Computed values

In6PSb5 (C2, no. 5) / DFT-PBEsol / unit cell volume 790.3 Å³ / number of atoms in the cell 24
Pb3Hg3Sb2WO14 (P321, no. 150) / DFT-PBE / unit cell volume (23 atoms) 429.8 Å³
VSiC2 (P3m1, no. 156) / PET-OMat-S (machine-learned potential) / unit-cell volume (12 atoms) 132.5 Å³
Ti2ScN (R-3m, no. 166) / DFT-PBEsol / unit cell volume (hexagonal axes) 175.7 Å³ / number of atoms in the cell 12